When Ca8Pt7CF48 [R-3] is calculated with r2SCAN, harmonic, at constant volume, the lattice specific heat at 298 K in the harmonic approximation (r2SCAN) is 1306 J/(mol K).